Computed values

compound  space group  method  result
K3IrO4  I4/mmm  r2SCAN shifted to the HSE06 gap  long-wavelength index of refraction 2.00; electronic part of the relative permittivity (ε_el) 4.00; index of refraction n for 589 nm light 2.09; long-wavelength birefringence 0.507; birefringence at 589 nm 0.666; photon energy at which the direct absorption coefficient reaches 1 μm⁻¹ 2.01 eV
Cs2NaCrCl6  Fm-3m  r2SCAN+U+rVV10 shifted to the HSE06 gap  long-wavelength index of refraction 1.77; electronic part of the relative permittivity (ε_el) 3.13; index of refraction n for 589 nm light 1.81; Abbe value 29; photon energy at which the direct absorption coefficient reaches 1 μm⁻¹ 4.14 eV; calculated E_onset − E_g 0.31 eV
Nb2FePdSn2  I-42d  r2SCAN shifted to the HSE06 gap  long-wavelength index of refraction 4.68; electronic part of the relative permittivity (ε_el) 21.9; index of refraction n for 589 nm light 6.66; long-wavelength birefringence 0.021; birefringence at 589 nm 1.370; photon energy at which the direct absorption coefficient reaches 1 μm⁻¹ 1.63 eV
Cd2GeO4  Fddd  r2SCAN shifted to the HSE06 gap  long-wavelength index of refraction 1.94; electronic part of the relative permittivity (ε_el) 3.77; index of refraction n for 589 nm light 2.00; long-wavelength birefringence 0.030; birefringence at 589 nm 0.027; Abbe value 20